{"formula": "Fe2 Pd5 Pt2", "sg": "C2/m", "xc": "r2SCAN", "G [GPa]": 67.1, "E-modulus [GPa]": 181, "Poisson ratio (ν)": 0.35, "calculated density [g/cc]": 13.1, "bulk modulus under hydrostatic loading [GPa]": 199, "universal anisotropy": 1.2}
{"formula": "La1 Pt1 Sr1", "sg": "Pmmn", "xc": "r²SCAN+rVV10", "G [GPa]": 14.2, "E-modulus [GPa]": 35.9, "Poisson ratio (ν)": 0.27, "calculated density [g/cc]": 6.38, "bulk modulus under hydrostatic loading [GPa]": 21.9, "universal anisotropy": 1.2}